DFT results

SrCuAlN in P4/nmm / HSE06 / unit cell volume (8 atoms) 139.1 Å³ / volume per atom 17.39 Å³
FeGa3 in P42/mnm / B3LYP / cell volume 259.9 Å³ / number of formula units Z 4
Na2Pb3CeSe6 in C2/m / r2SCAN+rVV10 / unit cell volume (24 atoms) 658.1 Å³
body-centered tetragonal indium metal / SCAN / cell volume V (2 atoms) 51.83 Å³
MgTi36InSi16N18 in Pm / r²SCAN / conventional cell volume 895.0 Å³ / number of atoms in the cell 72
Fe2MnGe in P4/mmm / r²SCAN / cell volume (4 atoms) 49.08 Å³
HfCuAl2 in P4/mmm / PBEsol / unit cell volume 62.57 Å³ / number of formula units Z 1 / volume per atom 15.64 Å³
wurtzite BeO in P63mc / B3LYP / unit cell volume (Z = 2) 27.64 Å³
Ba2Ca3Si7 in P-62m / r²SCAN / conventional cell volume 296.5 Å³ / number of atoms in the cell 12 / volume per atom 24.71 Å³
CsCdSb in P6_3/mmc / r2SCAN+rVV10 / volume of the conventional unit cell (6 atoms) 238.1 Å³
Ge3Si5 in R3m / r²SCAN / volume of the unit cell (hexagonal axes) 504.4 Å³ / number of formula units Z 3
face-centered cubic platinum / r²SCAN / unit-cell volume (4 atoms) 61.30 Å³
Sc2(CN2)3 (scandium carbodiimide) in R-3c / r²SCAN / cell volume V (hexagonal axes, Z = 6) 890.3 Å³ / volume per atom 13.49 Å³
SnSi5N8 in F-43m / SevenNet-0+D3(BJ) (machine-learned potential) / unit cell volume 517.9 Å³ / number of formula units Z 4 / volume per atom 9.249 Å³
ZrVP in P-62m / r²SCAN / unit-cell volume (Z = 3) 139.8 Å³ / volume per atom 15.53 Å³
HfWSiC in Pmmm / PBE / conventional cell volume (Z = 1) 58.07 Å³
PtCdBi in F-43m / r2SCAN+rVV10 / volume of the conventional unit cell (Z = 4) 277.7 Å³
Rb3AlGa2O6 in C2/m / HSE06 / volume of the unit cell 305.8 Å³ / number of formula units Z 2
Hf3WN6 in Ibca / r²SCAN / cell volume V (Z = 8) 976.8 Å³
Sr5Zn4In in P4/mmm / r²SCAN / volume of the unit cell 301.4 Å³ / number of formula units Z 1 / volume per atom 30.14 Å³
NbSi2C3 in I-4m2 / AM05 / cell volume (Z = 2) 139.0 Å³
CsCl2 in I4/mmm / r2SCAN+rVV10 / volume of the unit cell (12 atoms) 444.7 Å³ / volume per atom 37.06 Å³
Ba2FeO3 in Immm / r2SCAN+rVV10 / conventional cell volume 207.0 Å³ / number of formula units Z 2
Sr2CrNbO6 in C2/m / HSE12 (remark: not the ground state) / conventional cell volume 242.0 Å³ / number of atoms in the cell 20
Fe2Pd in Immm / r²SCAN / unit cell volume 79.44 Å³ / number of atoms in the cell 6 / volume per atom 13.24 Å³
CuPdSe3 in P2_1/m / r²SCAN / cell volume V 207.3 Å³ / number of atoms in the cell 10
Ni3HgO4 in Pm-3n / PET-OMat-S (machine-learned potential) / unit-cell volume 181.3 Å³ / number of formula units Z 2
ScBN2 in P-3m1 / rev-vdW-DF2 / unit-cell volume (Z = 2) 79.16 Å³
SiGe in Imm2 / PBE / volume of the unit cell 353.0 Å³ / number of formula units Z 8 / volume per atom 22.06 Å³
Rb2B9C2N7 in Cmcm / r²SCAN / unit cell volume (Z = 4) 1156 Å³
MgHgO2 in P63/mmc / r2SCAN+rVV10 / cell volume V 105.0 Å³ / number of atoms in the cell 8
Cu5Ga6 in Immm / r²SCAN / volume of the conventional unit cell (22 atoms) 309.3 Å³